Simulation summary

- KLiTl3Lu3Cd3ZnMn2S13 (P3m1): r²SCAN theoretical electronic band gap 1.7 eV
- Y-Ru compound YRu (P6₃/mmc): r²SCAN theoretical electronic band gap 0.0 eV
- LaSb, (110) film, about 15 Å thick, with Lu for the outermost La: HSE theoretical electronic band gap 0.0 eV
- Cs2InScS4 (P-3m1): r2SCAN0 theoretical electronic band gap 3.9 eV